Crystal  Space group  Functional  Remark  Result
CuSiSbS  R3m  HSE  -  conventional cell volume (hexagonal axes) 265.7 Å³; number of atoms in the cell 12
Mg₃AlN₃  P4/mmm  SevenNet-0 (machine-learned potential)  -  conventional cell volume 82.10 Å³; number of atoms in the cell 7; volume per atom 11.73 Å³
Mg₂SeTe  I-42d  PET-MAD-S 1.6 (machine-learned potential)  -  volume of the unit cell 477.3 Å³; number of atoms in the cell 16; volume per atom 29.83 Å³
AgGaTe2  C2/m  GGA-PBE  doubtful: it relaxed to a cell whose proportions differ from the given one's by over 8%  volume of the unit cell (8 atoms) 201.2 Å³
HgZn3S3Se  P3m1  LDA  -  unit cell volume 167.0 Å³; number of formula units Z 1
Nb₃Tc  P4/mmm  r²SCAN  -  cell volume V (4 atoms) 67.44 Å³; volume per atom 16.86 Å³
α-gallium oxide hydroxide  -  r²SCAN  -  conventional cell volume (16 atoms) 131.2 Å³
LaY3Lu2N6  C2  GGA-PBEsol  -  conventional cell volume (Z = 2) 348.5 Å³
CsRbH₂  P4/mmm  GGA-PBEsol  -  cell volume V 95.91 Å³; number of formula units Z 1
Ga4As4H4ICl3  Pm  r²SCAN+rVV10  -  volume of the conventional unit cell (Z = 1) 356.3 Å³
HfPtSe₃Te  Cm  r²SCAN+D3(BJ)  -  unit cell volume 599.3 Å³; number of atoms in the cell 24; volume per atom 24.97 Å³
LiGaTiO₄  P4₁22  r²SCAN  -  conventional cell volume 281.1 Å³; number of formula units Z 4
Li4Zn(PO4)2  P21/c  r²SCAN  -  cell volume V (60 atoms) 646.2 Å³
Ta5Nb  P-3m1  GGA-PBEsol  -  volume of the unit cell 105.9 Å³; number of atoms in the cell 6
RaIrO₃  Pnma  r²SCAN  -  conventional cell volume (Z = 4) 309.8 Å³
Sc₃Ru₂Tl  P4/mmm  PET-OMAD-S (machine-learned potential)  -  unit cell volume 107.9 Å³; number of atoms in the cell 6
AgGaSTe  I2₁2₁2₁  rev-vdW-DF2  -  volume of the unit cell 419.4 Å³; number of formula units Z 4
Tl₂Bi₃Te₅  R-3m  r²SCAN  -  cell volume V (hexagonal axes, 30 atoms) 1062 Å³
AcRuSi₃  I4mm  r²SCAN  -  cell volume 190.4 Å³; number of atoms in the cell 10
Sb2Se2S  R-3m  HSE06+D3  -  unit cell volume (hexagonal axes, Z = 3) 367.7 Å³
Fe₄Co₃Ga  P4/mbm  r²SCAN  -  volume of the unit cell 371.2 Å³; number of formula units Z 4
Ti₄CoCu₃  Pmm2  r²SCAN  -  unit cell volume 113.0 Å³; number of formula units Z 1
LiYS2  I41/amd  PET-OMat-S (machine-learned potential)  -  unit-cell volume (16 atoms) 329.5 Å³
NbMoSe₄  P-6m2  GFN1-xTB (tight binding)  doubtful: it relaxed to a cell whose proportions differ from the given one's by over 8%  unit cell volume (Z = 1) 112.7 Å³
Hf₃GeO₈  P-43m  GGA-PBE  -  volume of the unit cell 129.6 Å³; number of atoms in the cell 12
Ag2S  P212121  r²SCAN  -  volume of the unit cell 219.5 Å³; number of atoms in the cell 12
CSi₄  I4₁/amd  r²SCAN  -  volume of the conventional unit cell (20 atoms) 315.2 Å³
LaPaN₃  C2/m  r²SCAN  -  unit cell volume 309.4 Å³; number of formula units Z 4
MnIrAl₂  I4/mmm  r²SCAN  -  unit-cell volume 109.4 Å³; number of atoms in the cell 8; volume per atom 13.68 Å³
AgInSe₂ (silver indium diselenide)  P4/mmm  LDA  -  volume of the unit cell (Z = 1) 85.05 Å³; volume per atom 21.26 Å³
Rh₂SnGe  P2₁/c  r²SCAN  -  unit cell volume 269.1 Å³; number of atoms in the cell 16
MgBi₂O₆  P-42₁m  SevenNet-0 (machine-learned potential)  -  unit cell volume 247.5 Å³; number of atoms in the cell 18